Simulation summary

At the BEEF-vdW level, AuSb (space group Fm3̄m, cubic) shows a unit-cell volume of 196.5 Å³ and a number of atoms in the cell of 8.